At the HSE12s level, tetragonal CuCd2GaTe4 in I-4 shows a θD^el of 195.7 K. At the PBEsol+D3(BJ) level, HgCd3SeTe3 in P3m1 shows an enthalpy of formation of -0.26 eV atom⁻¹. At the HSE06+BSE level, orthorhombic KAuO2 (potassium aurate) in Cmcm ((001) in-plane biaxial strain of +1.5%) shows a lowest direct exciton binding energy of 2.304 eV. According to r2SCAN+rVV10, RbPaF6 in Cmme has an a-axis electron effective mass of 2.9 mₑ. According to r2SCAN, tetragonal HfCo2Si2 in I4/mmm has a bulk modulus B of 207 GPa. According to MS1, tetragonal Ti4NbAl11 in P4mm has an electronic density of states near the Fermi level (within about 0.4 eV) of 0.400 states/eV per atom. At the r2SCAN level, cubic Hf3TiN in Pm-3m shows a DOS at EF with SOC of 0.52 per eV per atom and a SOC-corrected cohesive energy of 6.28 eV atom⁻¹. According to r2SCAN+U, monoclinic BaCuInF7 in C2/c has a net magnetic moment μ of 0.10 μB per atom. According to r2SCAN, La2ScMg6 in P6/mmm has a net magnetic moment μ of 0.00 μB per atom. According to r2SCAN, orthorhombic FeRhPt in Cmcm has a slope of ln(magnetic moment) vs. ln(volume) of 0.73 and a hydrostatic bulk modulus of 224 GPa. According to PBEsol, tetragonal CuNbAl2 in P4/mmm has a θD^el of 529.5 K. At the r2SCAN level, Pd3Cu2In2 in C2/m shows a partial DOS of Pd 4d states at EF per eV and Pd atom of 0.22, a partial DOS of Cu 3d states at EF per eV and Cu atom of 0.11, a partial DOS of In 5s states at EF per eV and In atom of 0.10 and a partial DOS of In 5p states at EF per eV and In atom of 0.36. According to r2SCAN+rVV10, monoclinic RbAgYBr5 in C2/c has a number of 4p electrons per rubidium atom in filled states of 6.0, a Rb 4p-band center vs. VBM (occupied states) of -9.68 eV, a number of 4d electrons per silver atom in filled states of 9.9, an Ag 4d-band center vs. VBM (occupied states) of -1.90 eV, a number of 4d electrons per yttrium atom in filled states of 1.7 and a number of 4p electrons per bromine atom in filled states of 5.5. At the r2SCAN with HSE06 band edges level, a nitrogen-for-oxygen substitution (N(O)) in triclinic Bi4V2O11 in P-1 (at (0, 0, 0), Wyckoff 1a) shows a transition level ε(2+/3+) measured from the VBM of 0.24 eV and a transition level ε(2+/3+) measured down from the CBM of 3.06 eV. According to r2SCAN, orthorhombic La3YV4O16 in C222 has an elastic constant C44 of 84.6 GPa, an elastic constant C55 of 39.2 GPa and an elastic constant C66 of 39.0 GPa. At the r2SCAN level, hexagonal Sc8Se in P-62m shows a density of states at the Fermi level of 1.09 per eV per atom.